## S₁₀Sn₂Ti₂V (C2/m, No. 12)
r2SCAN+D3(BJ) results
unit cell volume (30 atoms): 617.5 Å³
volume per atom: 20.58 Å³

## BrI₂La (P2₁/m, No. 11)
DFT (r2SCAN) results
cell volume V (Z = 2): 299.0 Å³

## MoSe₈W₃ (P-6m2, No. 187)
r2SCAN+rVV10 results
volume of the unit cell: 247.9 Å³
number of formula units Z: 1

## CoFePt (P6₃/mmc, No. 194)
DFT-PBEsol results
cell volume: 74.71 Å³
number of atoms in the cell: 6

## AgF₆Tc (R-3, No. 148)
DFT-PBEsol results
remark: doubtful
unit cell volume (hexagonal axes, Z = 3): 358.8 Å³

## CoPTa (P2₁/m, No. 11)
DFT (r2SCAN) results
unit cell volume (Z = 6): 225.4 Å³
volume per atom: 12.52 Å³

## wurtzite ZnS (P63mc)
DFT (r2SCAN) results
volume of the unit cell: 77.90 Å³
number of formula units Z: 2

## B₂Mn₂Y (I4/mmm, No. 139)
MACE-MPA-0 (machine-learned potential) results
unit cell volume: 121.0 Å³
number of atoms in the cell: 10

## Co₃Hf (Cmcm, No. 63)
DFT (r2SCAN) results
unit-cell volume (16 atoms): 207.4 Å³

## BaRuP (P4/nmm)
DFT (r2SCAN) results
cell volume V (Z = 2): 164.7 Å³
volume per atom: 27.44 Å³

## C₂Ge₂SiSn₃ (P3m1, No. 156)
DFT-PBEsol results
volume of the conventional unit cell (8 atoms): 155.6 Å³

## CHfSiTi (R3m, No. 160)
DFT-PBEsol results
cell volume (hexagonal axes): 168.3 Å³
number of atoms in the cell: 12
volume per atom: 14.02 Å³